Ca2Mo2NO5 (space group P4/mmm) was studied in PBEsol+DMFT, where its electronic specific-heat coefficient γ equals 7.76 mJ/(mol K²).